According to r2SCAN, HfMo<sub>3</sub>O<sub>6</sub> (space group P2<sub>1</sub>/c) has a net moment per formula unit of 0.05 μB.
At the r2SCAN level, LuBiO<sub>3</sub> (space group Pnma) shows a total spin moment of 0.00 μB/formula unit.
According to HSE06, Mn<sub>5</sub>Al<sub>6</sub> (space group Immm) has a net magnetic moment of 18.26 μB per formula unit.
At the RPBE level, SrMnSbF (space group P4/nmm) shows a magnetic moment per formula unit of 0.00 μB.
According to r2SCAN, Co<sub>2</sub>Ni<sub>3</sub>In (space group P-3m1) (remark: the magnetic order is undecided) has a net magnetic moment of 4.91 μB per formula unit.
At the SOGGA level, MnRh<sub>3</sub>Al<sub>4</sub> (space group P4/mmm) (remark: another spin order may be lower) shows a magnetic moment per formula unit of 1.59 μB.
According to r2SCAN, FeCu2Pt (space group P4/mmm) (remark: another spin order may be lower) has a magnetic moment of 3.62 μB per formula unit.
According to PBEsol, Ti<sub>3</sub>IrCo<sub>2</sub> (space group P4/mmm) has a total magnetic moment of 1.43 μB/formula unit.